DFT results

DFT (LDA) run on monoclinic AlI2Br in C2/m finished: conventional cell volume (16 atoms) = 596.5 Å³
MACE-MPA-0 (machine-learned potential) run on tetragonal HfTiCu in P4/nmm finished: unit cell volume (Z = 2) = 103.1 Å³